DFT results

- CeGdO2S (P3m1): r2SCAN meta-GGA quadrupole coupling size (S) 2.12 MHz, highest NQR line (S) 1.06 MHz
- double perovskite Sr2AlTaO6 (Fm-3m), +3% biaxial strain in the (110) plane: HSE06+BSE binding energy of the lowest direct exciton 0.599 eV, refractive index at 589 nm with excitons 2.123
- Ti2CoPt (P4/mmm, no. 123): r2SCAN meta-GGA shear modulus 69.3 GPa, Young's modulus 183 GPa, Poisson ratio 0.32, density 10.1 g/cm³, hydrostatic bulk modulus 169 GPa, universal anisotropy index 0.24
- Ba2CaIn2P4 (C2/m, no. 12), evaluated at temperature T = 600 K: r2SCAN+rVV10 cubic forces at classical thermal displacements percent of harmonic 28, four phonon percent of heat carrying phonons scattering 14, tunnelling percent of conductivity 14
- barringerite (diiron phosphide): B3LYP formation energy -0.14 eV/atom; vs experiment: formation enthalpy = -39 kcal/mol (298 K)
- YMoO3 (Pnma, no. 62): r2SCAN+U calculated band gap 3.16 eV
- Rh2AuSn (Fm-3m, no. 225), Sn-119 Mossbauer data: r2SCAN meta-GGA isomer shift against CaSnO3 or SnO2 (Sn) 1.42 mm/s, quadrupole splitting (Sn) 0.00 mm/s
- NbSe2Cl2 (P-1, no. 2), negative charge carriers (e⁻): HSE06 + spin-orbit coupling Seebeck coefficient at 300 K (doping 1e+18 per cm³) -662 μV/K, Seebeck coefficient at 300 K (doping 1e+19 per cm³) -464 μV/K, Seebeck coefficient at 300 K (doping 1e+20 per cm³) -269 μV/K, Seebeck coefficient at 300 K (doping 1e+21 per cm³) -88 μV/K